Calculated properties

When the Mo-Ni-Cu compound MoNiCu2 (P4mm, no. 99) is calculated with r2SCAN, the lowest ω_opt(Γ) (< 0 if imaginary) is 134.4 1/cm. When La2O3(110) [Ia-3] on a Na2O(110) [Fm-3m] substrate is calculated with r2SCAN+rVV10, the work of separation W_sep is 1.63 J/m², the minimum interfacial distance is 2.22 Å and the interfacial dipole energy is 0.0102 eV. When titanium niobium vanadium boride (Ti2Nb2VB6) (Cmmm, no. 65) is calculated with r2SCAN, the abs(C_Q) for Nb is 27.7 MHz, the highest NQR transition frequency for Nb is 4.60 MHz, the vanadium electric field gradient (V_zz) is -4.76 ×10²¹ V/m², the η_Q(V) is 0.76, the abs(C_Q) for V is 5.98 MHz and the highest NQR transition frequency for V is 1.20 MHz. We ran HSE06 on Cu3AgPb2Te6 (P1) (+3% uniaxial strain along [001], other dimensions held) and found that its density of states N(E) averaged over approximately E_F ± 0.4 eV is 0.214 states/eV per atom, its strain energy is 5.910 meV/atom and its σ (uniaxial, tension positive) is 1.977 GPa. In the lab, SiO2 (amorphous) shows a refractive index of 1.46 (glass). When SiO2 (Ama2) is calculated with HSE06, the lowest photon energy hν with α ≥ 10 μm⁻¹ is 9.552 eV, the spectral reflectance at 589 nm is 3.120 %, the refractive index n (λ = 589 nm) is 1.429, the extinction coefficient at 589 nm is 0.000, the refractive index n (λ = 193 nm) is 1.508 and the extinction coefficient at 193 nm is 0.000. When CaAu3AlSn (C2/c) is calculated with r2SCAN, the calcium electric field gradient (V_zz) is 1.64 ×10²¹ V/m², the η_Q(Ca) is 0.20, the abs(C_Q) for Ca is 1.62 MHz, the highest NQR transition frequency for Ca is 0.346 MHz, the aluminum electric field gradient (V_zz) is -0.59 ×10²¹ V/m² and the η_Q(Al) is 0.90. We ran r2SCAN+rVV10 on sodium holmium thulium selenide (Na4Ho3TmSe8) (R-3m, no. 166) and found that its energy above the convex hull is 0.0 meV/atom and its ρ_calc is 5.84 g cm⁻³. We ran r2SCAN+rVV10 on NbCl4 (C2/m) (at 300 K) and found that its median group velocity of heat-carrying phonons along the direction of highest thermal conductivity is 2.4 km/s and its median heat-carrier lifetime in the most thermally conductive direction is 4.1 ps.